With r2SCAN+rVV10, we obtain for Ag1 Cl6 Cu1 in P-1, triclinic a hull distance of 55 meV per atom, an atomization energy per atom of 2.41 eV atom⁻¹ and a density of 3.09 g/cc.
With r²SCAN, we obtain for BaLaCuS3 in Pnma a hull distance of 26 meV per atom, an atomization energy per atom of 5.09 eV atom⁻¹ and a density of 4.91 g/cc.
With r2SCAN+U, we obtain for CaV2O(PO4)2 in Pnma a hull distance of 0.0 meV per atom and a density of 3.44 g/cc.
With r²SCAN, we obtain for Cd1 Np1 O8 Pa2 in I-4m2, tetragonal a hull distance of 0.0 meV per atom, an atomization energy per atom of 6.83 eV atom⁻¹, a density of 9.97 g/cc and a SOC-corrected formation energy of -3.436 eV atom⁻¹.
Calculations on La1 Nd1 O7 Zr2 in Imma, orthorhombic with r²SCAN (remark: 4f levels left out) yield a hull distance of 1 meV per atom and a density of 6.16 g/cc.
With r2SCAN+rVV10, we obtain for Cu2 Fe1 In1 Te4 in I-4, tetragonal a hull distance of 56 meV per atom, an atomization energy per atom of 3.41 eV atom⁻¹, a density of 6.02 g/cc and a SOC-corrected formation energy of -0.170 eV atom⁻¹.
Calculations on Cl6 Hg1 Tl1 U1 in P-31c, trigonal with r2SCAN+rVV10 yield a hull distance of 122 meV per atom, an atomization energy per atom of 3.44 eV atom⁻¹, a density of 4.61 g/cc and a SOC-corrected formation energy of -1.533 eV atom⁻¹.
With r²SCAN, we obtain for Hg2PdF8 in C2/m a hull distance of 5 meV per atom, an atomization energy per atom of 2.65 eV atom⁻¹, a density of 7.20 g/cc and a SOC-corrected formation energy of -1.544 eV atom⁻¹.
Calculations on Fe1 Ru1 Si1 Ti1 in F-43m, cubic with r²SCAN yield a hull distance of 39 meV per atom, an atomization energy per atom of 5.79 eV atom⁻¹ and a density of 7.84 g/cc.
Calculations on Ba3TeO6 in P21/c with r²SCAN yield a hull distance of 16 meV per atom, an atomization energy per atom of 5.02 eV atom⁻¹, a density of 6.17 g/cc and a SOC-corrected formation energy of -2.474 eV atom⁻¹.
Calculations on Na3Ag5F8 in R-3m with r²SCAN yield a hull distance of 20 meV per atom, an atomization energy per atom of 3.35 eV atom⁻¹ and a density of 5.70 g/cc.
Calculations on Cs2 O3 Ti1 in Cmcm, orthorhombic with r²SCAN yield a hull distance of 13 meV per atom, an atomization energy per atom of 5.03 eV atom⁻¹ and a density of 4.28 g/cc.